Computed values

| Crystal | Symmetry | Method | Result |
|---|---|---|---|
| ScCoRuAl | F-43m | r²SCAN | unit cell volume (16 atoms) 226.6 Å³; volume per atom 14.16 Å³ |
| ZnMnO2 | Cm | r²SCAN+U | unit-cell volume 200.3 Å³; number of formula units Z 4 |
| Si₂Te | No. 63 | r²SCAN+rVV10 | unit cell volume 311.2 Å³; number of formula units Z 4; volume per atom 25.93 Å³ |
| AgIn2PSe2 | I-4m2 | r²SCAN+rVV10 | volume of the unit cell (12 atoms) 322.6 Å³ |